Simulation summary

[Boltzmann equation in r2SCAN+rVV10, with Zn's mass set to 112.4] Zn2InPS2 (Imm2), temperature: 300, mass of: Zn, mass: 112.4: relative coherence contribution to the lattice thermal conductivity at 300 K (BTE, r2SCAN, one element's mass changed) = 0.00 %, Γ_4ph/Γ_total of heat-carrying phonons at 300 K (r2SCAN, BTE, mass of one element changed) = 16.0 %, Λ50 at 300 K (phonon BTE, r2SCAN, mass of one element changed) = 257.2 nm, lattice thermal conductivity along the a axis at 300 K from the Boltzmann transport equation in r2SCAN with the atomic mass of one element changed = 17.10 W/mK, κL along b at 300 K (r2SCAN, phonon BTE, modified mass for one element) = 19.39 W/mK, c-axis lattice thermal conductivity at 300 K from the Boltzmann transport equation in r2SCAN with the atomic mass of one element altered = 17.19 W/mK
[r2SCAN with HSE06 band edges] Cu2ZnSiSe2S2 (C2), Co at the Zn position (Co_{Zn}) (remark: further charges may be stable): (−1/0) defect level above the top of the valence band = 1.52 eV, (−1/0) defect level below the bottom of the conduction band = 0.54 eV